Calculated properties

Cu2HgSiSe3S (Cm), (010) surface, ending in Cu over Se | r2SCAN | outward relaxation of surface Cu atoms relative to the slab center: -0.82 Å
TbNi₂B₂C (I4/mmm) | r2SCAN | elastic modulus c11: 306 GPa | elastic modulus c12: 147 GPa | elastic modulus c13: 146 GPa | elastic modulus c33: 271 GPa | elastic modulus c44: 66.8 GPa | elastic modulus c66: 139 GPa
BiInS₂ (P3m1) | r2SCAN with spin–orbit coupling | valence-band spin splitting: 72 meV | conduction-band spin splitting: 290 meV | linear spin-splitting coefficient of the conduction band: 1.7 eV Å
K₂Zr(IO₃)₆ (R3̄), calculated at 600 K | r2SCAN | median mean free path Λ of thermal energy carriers: 4.6 nm | median phonon group velocity (heat-carrying modes): 1.9 km/s | median lifetime of heat-carrying phonons: 2.1 ps
FeCo₂NiN (P4/mmm) | r2SCAN (remark: metallic, and in good metals electrons carry most of the heat) | K/μ: 2.03 | longitudinal sound velocity: 6.70 km/s | transverse elastic wave velocity vt: 3.65 km/s | mean sound velocity vm: 4.07 km/s | T_Debye: 557 K | theoretical minimum κL: 1.6 W/m-K
SrThBr6 (Pmma), Sr on Th's site, in the growth that favours it most | r2SCAN+rVV10 with HSE06 band edges (remark: further charges may be stable) | defect formation energy ΔHD,q (q = -1, EF = EV): 3.43 eV | defect formation energy ΔHD,q (q = -2, EF = EV): 4.58 eV
(SeBr₃)(IBr₂) (P1̄) | r2SCAN+rVV10 | average volume of selenium atoms by Bader partitioning: 21.3 Å³ | average volume of iodine atoms by Bader partitioning: 42.6 Å³ | average volume of bromine atoms by Bader partitioning: 35.5 Å³
K₃MgV₂F₉ (P3̄m1) | r2SCAN+U | V/N: 14 A^3/atom
TiW₂Re₄ (I4mm) | PBEsol+DMFT | max. long-lived d moment (PM state): 0.088 μB | largest instantaneous d-electron local moment: 1.571 μB | quasiparticle mass enhancement: 1.017
CaPt2Au4 (I4/mmm) | r2SCAN | modulus of rigidity: 36.9 GPa | Young's modulus of elasticity: 102 GPa | Poisson's ratio (μ): 0.38 | crystal density: 15.6 g/cm³ | bulk modulus −V(∂P/∂V): 145 GPa | elastic anisotropy index Aᵁ: 1.2
Zn5Ga4Al2 (C2/m) | r2SCAN | per-atom electron population of the occupied Zn(3d) states: 10 | EF-referenced center of mass of the occupied Zn 3d partial DOS: -7.93 eV | per-atom electron population of the occupied Ga(4s) states: 1.3 | EF-referenced center of mass of the occupied Ga 4s partial DOS: -5.94 eV | per-atom electron population of the occupied Ga(4p) states: 2.3 | EF-referenced center of mass of the occupied Ga 4p partial DOS: -3.84 eV
CaMg₇V₆O₁₄ (R3̄) | r2SCAN+U | V/N: 10 A^3/atom
Mg₅Pd (P4/mmm) | r2SCAN | shortest Mg–Pd distance: 2.73 Å | dNN(Mg–Mg): 2.96 Å
K₂TlInSe₄ (I4̄) | r2SCAN+rVV10 | hole effective mass in the ab plane: 1.1 m0 | hole mass parallel to the c-axis: 0.35 m0
ScGe (Immm) | r2SCAN | calculated band gap: 0.0 eV
Np(PO₄)F₂ (Pmmn) | r2SCAN+rVV10 | saturation magnetisation μ_0M_s: 0.17 T
NbNi₆Ga (P4/mmm) | r2SCAN | incompressibility: 217 GPa
Ba₂Ca₂SiGeO₈ (Pm) | evGW0@r2SCAN | calculated direct band gap: 6.591 eV
FeSn(101̄0) (P6/mmm)/ScAl₃(110) (Pm3̄m) | r2SCAN+rVV10 | W_sep: 1.99 J m⁻² | d_min (film–substrate): 2.56 Å | contact potential Vc: 0.69 eV
Ba₂CaUO₆ (C2/m), K substituting for Ba (KBa) | r2SCAN with HSE06 band edges (remark: further charges may be stable) | (1+/1-) defect level above the top of the valence band: 0.36 eV | (1+/1-) defect level below the bottom of the conduction band: 3.75 eV
Ba(BF₄)(PF₆) (P6̄2m) | r2SCAN (remark: signs depend on the cell's orientation) | second-order nonlinear coefficient d11: 0.04 pm/V
CuAlO₂(011̄2) (R3̄m)/TiCoSb(110) (F4̄3m) | r2SCAN+rVV10 with HSE06 band edges | ΔEv (CuAlO₂ relative to TiCoSb): -1.63 eV | ΔEc (CuAlO₂ relative to TiCoSb): 0.46 eV
perovskite MnSnO₃ (Pnma) | r2SCAN+U | electron DOS effective mass: 0.29 m0 | effective density of states in the conduction band at 300 K: 3.9e+18 cm⁻³ | energy difference from the first conduction band to the next with the same spin: 2.66 eV | effective hole mass: 3.7 m0 | valence-band density-of-states effective mass: 5.0 m0 | valence-band effective DOS at 300 K: 2.8e+20 cm⁻³
InCrVF₆ (P312) | r2SCAN+U | electric field gradient (EFG) Vzz at indium nuclei: -2.93 ×10²¹ V/m² | asymmetry parameter of the electric field gradient at In: 0.00 | In NQCC (absolute value): 54.8 MHz | highest ν_NQR(In): 9.13 MHz | electric field gradient (EFG) Vzz at chromium nuclei: 0.79 ×10²¹ V/m² | asymmetry parameter of the electric field gradient at Cr: 0.00